Simulation summary

1. SrYCuTe3 (space group Cmcm), electrons: r²SCAN+SOC (remark: The undoped crystal's own electrons and holes change the coefficient by 10 μV/K or more up to 10¹⁹ per cm³ at 900 K, and the second set's often at heavier doping and lower temperature too. Those values hang on the gap, and on giving electrons and holes the same relaxation time. r2SCAN usually makes a gap too narrow. HSE06 gives these bands a gap of 0.97 eV) Seebeck coefficient at 600 K and a carrier concentration of 1e+18 cm⁻³ -522 uV/K, Seebeck coefficient at 600 K and a carrier concentration of 1e+19 cm⁻³ -330 uV/K, Seebeck coefficient at 600 K and a carrier concentration of 1e+20 cm⁻³ -149 uV/K, Seebeck coefficient at 600 K and a carrier concentration of 1e+21 cm⁻³ -47 uV/K
2. HgAs2O6 (space group P-31m), holes: HSE06+SOC Seebeck coefficient at 600 K and a carrier concentration of 1e+18 cm⁻³ 795 uV/K, Seebeck coefficient at 600 K and a carrier concentration of 1e+19 cm⁻³ 596 uV/K, Seebeck coefficient at 600 K and a carrier concentration of 1e+20 cm⁻³ 398 uV/K, Seebeck coefficient at 600 K and a carrier concentration of 1e+21 cm⁻³ 200 uV/K
3. ordered Sr0.5Ca1.5Sn (space group Pmc2_1), CB electrons: HSE06+SOC Seebeck coefficient at 600 K and a carrier concentration of 1e+18 cm⁻³ -527 uV/K, Seebeck coefficient at 600 K and a carrier concentration of 1e+19 cm⁻³ -359 uV/K, Seebeck coefficient at 600 K and a carrier concentration of 1e+20 cm⁻³ -193 uV/K, Seebeck coefficient at 600 K and a carrier concentration of 1e+21 cm⁻³ -79 uV/K
4. Ba2MgP2 (space group Ibam), hole-type charge carriers: HSE06+SOC Seebeck coefficient at 600 K and a carrier concentration of 1e+18 cm⁻³ 590 uV/K, Seebeck coefficient at 600 K and a carrier concentration of 1e+19 cm⁻³ 396 uV/K, Seebeck coefficient at 600 K and a carrier concentration of 1e+20 cm⁻³ 229 uV/K, Seebeck coefficient at 600 K and a carrier concentration of 1e+21 cm⁻³ 103 uV/K
5. CoB (space group Pnma), CB electrons: r²SCAN+SOC (remark: The undoped crystal's own electrons and holes change the coefficient by 10 μV/K or more up to 10²⁰ per cm³ at 300 K, up to 10²¹ at 600 K and up to 10²¹ at 900 K, and the second set's often at heavier doping and lower temperature too. Those values, of which some even have their sign reversed, hang on the overlap, and on giving electrons and holes the same relaxation time. r2SCAN can close a real gap. HSE06 gives these bands a gap of 0.11 eV) Seebeck coefficient at 600 K and a carrier concentration of 1e+18 cm⁻³ -9 uV/K, Seebeck coefficient at 600 K and a carrier concentration of 1e+19 cm⁻³ -10 uV/K, Seebeck coefficient at 600 K and a carrier concentration of 1e+20 cm⁻³ -20 uV/K, Seebeck coefficient at 600 K and a carrier concentration of 1e+21 cm⁻³ -89 uV/K
6. YTaO4 (space group P2_1/c), CB electrons: HSE06+SOC Seebeck coefficient at 600 K and a carrier concentration of 1e+18 cm⁻³ -616 uV/K, Seebeck coefficient at 600 K and a carrier concentration of 1e+19 cm⁻³ -418 uV/K, Seebeck coefficient at 600 K and a carrier concentration of 1e+20 cm⁻³ -225 uV/K, Seebeck coefficient at 600 K and a carrier concentration of 1e+21 cm⁻³ -57 uV/K
7. monoclinic AgO, hole-type charge carriers: r²SCAN+SOC (remark: The undoped crystal's own electrons and holes change the coefficient by 10 μV/K or more up to 10¹⁹ per cm³ at 300 K, up to 10²⁰ at 600 K and up to 10²¹ at 900 K, and the second set's often at heavier doping and lower temperature too. Those values, of which some even have their sign reversed, hang on the gap, and on giving electrons and holes the same relaxation time. r2SCAN usually makes a gap too narrow. HSE06 gives these bands a gap of 0.84 eV) Seebeck coefficient at 600 K and a carrier concentration of 1e+18 cm⁻³ -91 uV/K, Seebeck coefficient at 600 K and a carrier concentration of 1e+19 cm⁻³ -74 uV/K, Seebeck coefficient at 600 K and a carrier concentration of 1e+20 cm⁻³ 94 uV/K, Seebeck coefficient at 600 K and a carrier concentration of 1e+21 cm⁻³ 165 uV/K
8. BaSn2S3 (space group P2_1/m), CB electrons: HSE06+SOC Seebeck coefficient at 600 K and a carrier concentration of 1e+18 cm⁻³ -573 uV/K, Seebeck coefficient at 600 K and a carrier concentration of 1e+19 cm⁻³ -374 uV/K, Seebeck coefficient at 600 K and a carrier concentration of 1e+20 cm⁻³ -178 uV/K, Seebeck coefficient at 600 K and a carrier concentration of 1e+21 cm⁻³ -43 uV/K